Computed values

LaRhTe (space group Pnma, #62); r2SCAN; DOS(EF)/(mean DOS on the emptier side) 0.060; mean DOS on the emptier side of the Fermi level 0.47 per eV per atom